Calculated properties

SiGa [F-43m, no. 216] | RPBE | unit cell volume: 190.3 Å³ | number of atoms in the cell: 8
BiPd2Y5 [I4/mcm, no. 140] | GGA-PBEsol | unit cell volume: 810.5 Å³ | number of formula units Z: 4
Lu2Ge2As2Se3 [P-3m1, no. 164] | r2SCAN+D4 | unit cell volume: 234.0 Å³ | number of formula units Z: 1
As2Se3 [C2/m, no. 12] | r2SCAN+D3(BJ) | unit cell volume: 485.7 Å³ | number of atoms in the cell: 20
PbCd2MgSSe3 [Pm, no. 6] | DFT-LDA | unit cell volume: 211.6 Å³ | number of formula units Z: 1 | volume per atom: 26.45 Å³
Pb2ZnHf4 [Cmmm, no. 65] | r2SCAN+rVV10 | unit cell volume (Z = 2): 320.9 Å³
RuTaO4 [Cmmm, no. 65] | HSE | unit cell volume (Z = 2): 135.4 Å³
Lu2FeNi3B4C2 [C222] | DFT-LDA | unit cell volume (Z = 2): 240.3 Å³